Computed values

With DFT-HSE06, we obtain for a (001)-oriented surface of orthorhombic Mg5Se4S [No. 71] (outermost layer half a layer of MgSe, subsurface MgSe, from the bulk band edges) a CBM depth below vacuum of 2.93 eV.
Calculations on a (11-20)-oriented surface of rhombohedral Hg2Cd2STe3 [No. 160] (11.2 Å thick layer) with DFT-PBEsol yield a CBM depth below vacuum of 4.53 eV.
With WC, we obtain for a (100)-oriented surface of tetragonal Al2GaP2Sb [No. 119] (4.0 Å thick layer) a CBM depth below vacuum of 3.67 eV.
Calculations on a (010)-oriented surface of orthorhombic TiZr3O8 [No. 65] (10.2 Å thick layer) with DFT (LDA) yield a CBM depth below vacuum of 5.46 eV.
Calculations on an ultrathin sheet of trigonal PdPt2Se6 [No. 162] (thickness of 2 layers) with DFT-PBEsol yield a CBM depth below vacuum of 4.84 eV.
Calculations on a (010)-oriented surface of monoclinic P2S7 [No. 14] (outermost layer S, subsurface S, S, S and S, from the bulk band edges) with DFT-HSE06 yield a CBM depth below vacuum of 3.80 eV.
With r2SCAN+U, we obtain for a (001)-oriented surface of orthorhombic Ti2NiO5 [No. 63] (outermost layer O, subsurface TiO, from the bulk band edges) a CBM depth below vacuum of 3.84 eV.
With DFT-r2SCAN, we obtain for a (101)-oriented surface of tetragonal ZnGdAsO [No. 129] (outermost layer Gd, subsurface ZnO, from the bulk band edges) a CBM depth below vacuum of 1.76 eV.
Calculations on a (01-11)-oriented surface of trigonal Ti2HfSr3O9 [No. 164] (outermost layer Sr3O3, subsurface HfTi2O6, from the bulk band edges) with DFT-HSE06 yield a CBM depth below vacuum of 0.99 eV.
Calculations on a (110)-oriented surface of monoclinic MnNiO2F2 [No. 13] (outermost layer F, subsurface O, from the bulk band edges) with DFT-HSE06 yield a CBM depth below vacuum of 4.97 eV.
With DFT-HSE06, we obtain for a (001)-oriented surface of triclinic NbTiBiO6 [No. 1] (outermost layer half a layer of Bi, subsurface O and O, from the bulk band edges) a CBM depth below vacuum of 2.55 eV.
With DFT-r2SCAN, we obtain for a (110)-oriented surface of thortveitite-type zinc diphosphate (outermost layer 2 O, subsurface Zn, from the bulk band edges) a CBM depth below vacuum of 3.12 eV.
Calculations on a (010)-oriented surface of orthorhombic BaSi2O2N2 [No. 60] (outermost layer N, subsurface Si, from the bulk band edges) with DFT-r2SCAN yield a CBM depth below vacuum of 1.41 eV.
Calculations on a (100)-oriented surface of monoclinic Ge2Si [No. 5] (8.3 Å layer with hydrogen surface passivation) with HISS yield a CBM depth below vacuum of 3.04 eV.
Calculations on a (01-1)-oriented surface of triclinic C7H7NO5U [No. 2] (outermost layer H (out of CH), subsurface H, C, half a layer of C, H, C, O, C (out of CH) and HN, from the bulk band edges) with r2SCAN+rVV10 yield a CBM depth below vacuum of 3.91 eV.
Calculations on a (110)-oriented surface of tetragonal SnCdTl2Te4 [No. 121] (outermost layer half a layer of Tl, subsurface Te, from the bulk band edges) with DFT-HSE06 yield a CBM depth below vacuum of 3.64 eV.
With DFT-r2SCAN, we obtain for a (001)-oriented surface of triclinic Nb2Bi4O11 [No. 2] (outermost layer half a layer of O, subsurface O, from the bulk band edges) a CBM depth below vacuum of 4.03 eV.
With DFT-r2SCAN, we obtain for a (10-1)-oriented surface of monoclinic sodium orthothioborate [No. 15] (outermost layer Na, subsurface S, from the bulk band edges) a CBM depth below vacuum of 1.95 eV.
Calculations on a (100)-oriented surface of double perovskite BiNaCs2F6 (outermost layer NaBiF4, subsurface Cs2F2, from the bulk band edges) with DFT-r2SCAN yield a CBM depth below vacuum of 0.31 eV.
With DFT-r2SCAN, we obtain for a (11-20)-oriented surface of trigonal CuMgNaF6 [No. 149] (10.3 Å thick layer) (remark: doubtful: the run may have ended in a false, metastable or unconverged electronic or spin state) a CBM depth below vacuum of 7.57 eV.
With r2SCAN+rVV10, we obtain for a (010)-oriented surface of monoclinic MnZn4Te5 [No. 8] (outermost layer MnZn4Te5, subsurface MnZn4Te5, from the bulk band edges) a CBM depth below vacuum of 3.52 eV.
Calculations on a (40-1)-oriented surface of monoclinic Si2TeSe3 [No. 8] (outermost layer Se, subsurface Te, from the bulk band edges) with r2SCAN+rVV10 yield a CBM depth below vacuum of 4.05 eV.
With DFT-r2SCAN, we obtain for a (110)-oriented surface of tetragonal AlInCu2S4 [No. 82] (outermost layer CuInS2, subsurface S, from the bulk band edges) a CBM depth below vacuum of 4.18 eV.
Calculations on the (13-3) surface of Ba9La2S12 [C2/m] (ending in 2 S over Ba9La2S8, from the bulk band edges) with r2SCAN+rVV10 yield a CBM depth below vacuum of 2.25 eV.